First-principles data

Formula & Space group & System & Theory & Remark & Result \\
\hline
orthorhombic SrPdAl$_{3}$ & Cmcm, orthorhombic & - & r2SCAN & - & Pd quadrupolar coupling constant C$_{Q}$ (absolute value) 54.9 MHz; highest ν$_{NQR}$(Pd) 16.2 MHz \\
triclinic Y$_{6}$Cu$_{11}$O$_{24}$ & P$\bar{1}$, triclinic & - & r2SCAN & - & occupation n_4d per Y atom 1.1; VBM-referenced center of mass of the occupied Y 4d partial DOS -3.77 eV; occupation n_3d per Cu atom 9.1; VBM-referenced center of mass of the occupied Cu 3d partial DOS -3.54 eV; occupation n_2p per O atom 5.0; VBM-referenced center of mass of the occupied O 2p partial DOS -3.52 eV \\
orthorhombic LaFe$_{5}$Al$_{7}$ & Imm2, orthorhombic & - & r2SCAN & - & ΔE$_{f}$ -0.30 eV atom⁻¹ \\
orthorhombic CaY$_{2}$O$_{4}$ & Cmcm, orthorhombic & Li substitutional on Ca & r²SCAN with HSE06 band edges & - & PL band width W(300 K) for electron capture by the 0 state 0.68 eV \\
monoclinic Bi$_{2}$Te$_{2}$Cl & C2/m, monoclinic & - & r²SCAN+rVV10 & - & volume 35.0 Å³/atom \\
triclinic YPSe$_{3}$S & P$\bar{1}$, triclinic & p-type carriers & r²SCAN with spin–orbit coupling & - & thermopower at room temperature for a doping level of 1e+18 cm⁻³ 609 uV/K; thermopower at room temperature for a doping level of 1e+19 cm⁻³ 411 uV/K; thermopower at room temperature for a doping level of 1e+20 cm⁻³ 220 uV/K; thermopower at room temperature for a doping level of 1e+21 cm⁻³ 74 uV/K \\
rhombohedral La$_{4}$ZnAl$_{3}$ & R$\bar{3}$m, rhombohedral & - & r2SCAN & - & ε$_{2}$ at 0.5 eV excluding the intraband (Drude) term 25; ε$_{2}$ at 0.75 eV excluding the intraband (Drude) term 17; ε$_{2}$ at 1 eV excluding the intraband (Drude) term 31; ε$_{2}$ at 1.25 eV excluding the intraband (Drude) term 42; ε$_{2}$ at 1.5 eV excluding the intraband (Drude) term 38; ε$_{2}$ at 2 eV excluding the intraband (Drude) term 23 \\
Hg4TeS3 & Pmn21 & holes & r²SCAN with spin–orbit coupling & The undoped crystal's own electrons and holes change the coefficient by 10 μV/K or more up to 10¹⁹ per cm³ at 300 K, up to 10²⁰ at 600 K and up to 10²⁰ at 900 K, and the second set's often at heavier doping and lower temperature too. Those values, of which some even have their sign reversed, hang on the gap, and on giving electrons and holes the same relaxation time. r2SCAN usually makes a gap too narrow & thermopower at 600 K for a doping level of 1e+18 cm⁻³ -67 uV/K; thermopower at 600 K for a doping level of 1e+19 cm⁻³ -16 uV/K; thermopower at 600 K for a doping level of 1e+20 cm⁻³ 189 uV/K; thermopower at 600 K for a doping level of 1e+21 cm⁻³ 91 uV/K \\
ErCoGe & Pnma & - & r2SCAN & - & stiffness matrix element C$_{44}$ 88.8 GPa; stiffness matrix element C$_{55}$ 74.7 GPa; stiffness matrix element C$_{66}$ 74.6 GPa \\
tetragonal Ba$_{2}$Cu$_{2}$CoO$_{2}$Se$_{2}$ & I4/mmm, tetragonal & - & rVV10 & - & magnetic moment 0.23 μ_B/atom \\
tetragonal AuCd$_{4}$ & I4/mmm, tetragonal & - & r²SCAN+SOC & - & DOS within ~0.2 eV of E$_{F}$ 0.281 states/eV per atom \\
(010) orthorhombic Al$_{2}$BAs$_{3}$ surface & Imm2, orthorhombic & film 5.7 angstroms in thickness & HSE12 & - & surface ionization potential 5.06 eV \\